Q: What does DFT-r2SCAN give for Zr$_5$Fe$_4$Co (P4/mmm, no. 123)?
A: The formation energy relative to the convex hull is 97 meV/atom, the cohesive energy is 5.27 eV atom⁻¹, the density of states at the Fermi energy is 0.51 per eV per atom, the band value of the electronic specific heat coefficient is 11.9 mJ/(mol K²) and the density ρ is 7.57 g/cc.

Task: estimate the DFT-r2SCAN result for Cr14VS20 (C2/m).
Answer: formation energy relative to the convex hull 3 meV/atom, cohesive energy 4.26 eV atom⁻¹, density of states at the Fermi energy 0.15 per eV per atom, band value of the electronic specific heat coefficient 12.6 mJ/(mol K²) and density ρ 4.02 g/cc

Task: estimate the r²SCAN+rVV10 result for La$_5$Ag$_2$N$_2$ (Ima2, no. 46).
Answer: formation energy relative to the convex hull 70 meV/atom, cohesive energy 4.89 eV atom⁻¹, density of states at the Fermi energy 0.73 per eV per atom, band value of the electronic specific heat coefficient 15.48 mJ/(mol K²) and density ρ 6.39 g/cc

Q: What does DFT-r2SCAN give for Sr$_3$RhTi$_2$O$_9$ (P$\bar{3}$m1, no. 164)?
A: The formation energy relative to the convex hull is 0.0 meV/atom, the cohesive energy is 5.98 eV atom⁻¹, the density of states at the Fermi energy is 0.27 per eV per atom, the band value of the electronic specific heat coefficient is 9.6 mJ/(mol K²) and the density ρ is 5.61 g/cc.

Task: estimate the DFT-r2SCAN result for ScMn$_2$B$_6$ (Immm, no. 71).
Answer: formation energy relative to the convex hull 66 meV/atom, cohesive energy 5.81 eV atom⁻¹, density of states at the Fermi energy 0.21 per eV per atom, band value of the electronic specific heat coefficient 4.50 mJ/(mol K²) and density ρ 4.65 g/cc

Q: What does DFT-r2SCAN give for NiPt$_9$Sn$_2$ (P4/mmm, no. 123)?
A: The formation energy relative to the convex hull is 31 meV/atom, the cohesive energy is 5.46 eV atom⁻¹, the density of states at the Fermi energy is 0.62 per eV per atom, the band value of the electronic specific heat coefficient is 17.4 mJ/(mol K²), the density ρ is 18.07 g/cc and the ΔE$_f$ with SOC is -0.237 eV atom⁻¹.

Q: What does DFT-r2SCAN give for SrPtGa (P63/mmc)?
A: The formation energy relative to the convex hull is 22 meV/atom, the cohesive energy is 4.34 eV atom⁻¹, the density of states at the Fermi energy is 0.57 per eV per atom, the band value of the electronic specific heat coefficient is 3.99 mJ/(mol K²), the density ρ is 8.09 g/cc and the ΔE$_f$ with SOC is -0.873 eV atom⁻¹.

Task: estimate the DFT-r2SCAN result for ThPa$_2$Fe (Cmcm, no. 63).
Answer: formation energy relative to the convex hull 3 meV/atom, cohesive energy 5.86 eV atom⁻¹, density of states at the Fermi energy 1.18 per eV per atom, band value of the electronic specific heat coefficient 11.12 mJ/(mol K²), density ρ 13.5 g/cc and ΔE$_f$ with SOC -0.037 eV atom⁻¹

Q: What does DFT-r2SCAN give for BaPd$_2$PtGa$_4$ (R$\bar{3}$m, no. 166)?
A: The formation energy relative to the convex hull is 108 meV/atom, the cohesive energy is 4.03 eV atom⁻¹, the density of states at the Fermi energy is 0.32 per eV per atom, the band value of the electronic specific heat coefficient is 6.00 mJ/(mol K²), the density ρ is 8.69 g/cc and the ΔE$_f$ with SOC is -0.612 eV atom⁻¹.

Task: estimate the r²SCAN+rVV10 result for Cs$_2$AgCaCl$_6$ (P4/mmm, no. 123).
Answer: formation energy relative to the convex hull 34 meV/atom, cohesive energy 3.50 eV atom⁻¹, density of states at the Fermi energy 0.29 per eV per atom, band value of the electronic specific heat coefficient 6.7 mJ/(mol K²) and density ρ 3.60 g/cc

Task: estimate the DFT-r2SCAN result for La$_6$FeCoSn$_2$ (I4mm, no. 107).
Answer: formation energy relative to the convex hull 82 meV/atom, cohesive energy 4.36 eV atom⁻¹, density of states at the Fermi energy 0.58 per eV per atom, band value of the electronic specific heat coefficient 13.6 mJ/(mol K²), density ρ 6.76 g/cc and ΔE$_f$ with SOC -0.406 eV atom⁻¹

Q: What does DFT-r2SCAN give for Y$_3$Pd$_2$Zn$_3$ (P$\bar{6}$2m, no. 189)?
A: The formation energy relative to the convex hull is 86 meV/atom, the cohesive energy is 3.72 eV atom⁻¹, the density of states at the Fermi energy is 0.55 per eV per atom, the band value of the electronic specific heat coefficient is 10.32 mJ/(mol K²) and the density ρ is 6.70 g/cc.

Q: What does DFT-r2SCAN give for Ni$_3$Au$_4$ (I4/mmm, no. 139)?
A: The formation energy relative to the convex hull is 87 meV/atom, the cohesive energy is 3.86 eV atom⁻¹, the density of states at the Fermi energy is 0.73 per eV per atom, the band value of the electronic specific heat coefficient is 12.04 mJ/(mol K²), the density ρ is 15.74 g/cc and the ΔE$_f$ with SOC is 0.074 eV atom⁻¹.

Q: What does r²SCAN+rVV10 give for Au$_2$Sb$_3$ (R$\bar{3}$m, no. 166)?
A: The formation energy relative to the convex hull is 35 meV/atom, the cohesive energy is 3.22 eV atom⁻¹, the density of states at the Fermi energy is 0.50 per eV per atom, the band value of the electronic specific heat coefficient is 5.85 mJ/(mol K²), the density ρ is 10.54 g/cc and the ΔE$_f$ with SOC is -0.028 eV atom⁻¹.

Q: What does DFT-r2SCAN give for Ti$_2$Ni$_2$PdPtAl$_2$ (P$\bar{4}$m2, no. 115)?
A: The formation energy relative to the convex hull is 50 meV/atom, the cohesive energy is 5.21 eV atom⁻¹, the density of states at the Fermi energy is 0.81 per eV per atom, the band value of the electronic specific heat coefficient is 15.28 mJ/(mol K²), the density ρ is 8.51 g/cc and the ΔE$_f$ with SOC is -0.748 eV atom⁻¹.

Q: What does DFT-r2SCAN give for La3Y4S8 (C2/m)?
A: The formation energy relative to the convex hull is 41 meV/atom, the cohesive energy is 5.82 eV atom⁻¹, the density of states at the Fermi energy is 0.35 per eV per atom, the band value of the electronic specific heat coefficient is 12.6 mJ/(mol K²) and the density ρ is 4.62 g/cc.

Q: What does DFT-r2SCAN give for Pd$_6$Ag$_5$Sb (Immm, no. 71)?
A: The formation energy relative to the convex hull is 0.0 meV/atom, the cohesive energy is 3.65 eV atom⁻¹, the density of states at the Fermi energy is 0.26 per eV per atom, the band value of the electronic specific heat coefficient is 7.4 mJ/(mol K²), the density ρ is 10.98 g/cc and the ΔE$_f$ with SOC is -0.193 eV atom⁻¹.

Task: estimate the DFT-r2SCAN result for HfZr3Se6 (C2/m).
Answer: formation energy relative to the convex hull 27 meV/atom, cohesive energy 5.41 eV atom⁻¹, density of states at the Fermi energy 0.49 per eV per atom, band value of the electronic specific heat coefficient 11.5 mJ/(mol K²), density ρ 6.66 g/cc and ΔE$_f$ with SOC -1.543 eV atom⁻¹

Task: estimate the DFT-r2SCAN result for Ba8In3 (Pm-3m).
Answer: formation energy relative to the convex hull 87 meV/atom, cohesive energy 2.43 eV atom⁻¹, density of states at the Fermi energy 0.62 per eV per atom, band value of the electronic specific heat coefficient 16.2 mJ/(mol K²) and density ρ 3.97 g/cc

Q: What does DFT-r2SCAN give for Ni6GeB2 (Immm)?
A: The formation energy relative to the convex hull is 45 meV/atom, the cohesive energy is 5.15 eV atom⁻¹, the density of states at the Fermi energy is 0.55 per eV per atom, the band value of the electronic specific heat coefficient is 11.70 mJ/(mol K²) and the density ρ is 8.53 g/cc.

Q: What does DFT-r2SCAN give for Ni$_3$Pt$_4$In (Pmma, no. 51)?
A: The formation energy relative to the convex hull is 75 meV/atom, the cohesive energy is 5.08 eV atom⁻¹, the density of states at the Fermi energy is 0.66 per eV per atom, the band value of the electronic specific heat coefficient is 12.48 mJ/(mol K²), the density ρ is 15.56 g/cc and the ΔE$_f$ with SOC is -0.174 eV atom⁻¹.

Q: What does DFT-r2SCAN give for CaNiSb$_2$ (P4/nmm, no. 129)?
A: The formation energy relative to the convex hull is 67 meV/atom, the cohesive energy is 3.57 eV atom⁻¹, the density of states at the Fermi energy is 0.54 per eV per atom, the band value of the electronic specific heat coefficient is 5.12 mJ/(mol K²), the density ρ is 6.07 g/cc and the ΔE$_f$ with SOC is -0.609 eV atom⁻¹.

Q: What does DFT-r2SCAN give for La$_2$Pd$_4$InSb$_3$ (P$\bar{4}$m2, no. 115)?
A: The formation energy relative to the convex hull is 12 meV/atom, the cohesive energy is 4.39 eV atom⁻¹, the density of states at the Fermi energy is 0.38 per eV per atom, the band value of the electronic specific heat coefficient is 9.0 mJ/(mol K²), the density ρ is 8.66 g/cc and the ΔE$_f$ with SOC is -0.957 eV atom⁻¹.

When Li (Fm-3m) is measured, the density is 0.5445 g/cm³ (ccp, 78 K). When Li (bcc, Im-3m) is measured, the Sommerfeld coefficient is 1.63 mJ/(mol K²). When Li (phase not stated) is measured, the cohesive energy is 38.4 kcal/mol (atomization energy of the metal).
Q: What does DFT-r2SCAN give for Li (Fm$\bar{3}$m, no. 225)?
A: The formation energy relative to the convex hull is 0.0 meV/atom, the cohesive energy is 1.58 eV atom⁻¹, the density of states at the Fermi energy is 0.47 per eV per atom, the band value of the electronic specific heat coefficient is 1.10 mJ/(mol K²) and the density ρ is 0.55 g/cc.